Computed values

formula	space group	method	Eu 5d partial density of states at the Fermi level per eV per Eu atom	Eu 4f partial density of states at the Fermi level per eV per Eu atom	Bi 6s partial density of states at the Fermi level per eV per Bi atom	Bi 6p partial density of states at the Fermi level per eV per Bi atom
Bi$_{2}$Eu	Cmcm	r²SCAN+rVV10	0.23	0.52	0.022	0.30